Calculated properties

r2SCAN meta-GGA run on orthorhombic TiMoPt2 in Pmma, No. 51 finished: theoretical density = 14.56 g cm⁻³, energy relative to the most stable decomposition products = 62 meV/atom, cohesive energy Ec = 6.10 eV per atom, electronic density of states at the Fermi level N(EF) = 0.49 per eV per atom
PET-OMAD-S (machine-learned potential) run on cubic CaMgScIn in F-43m, No. 216 finished: B0 = 45 GPa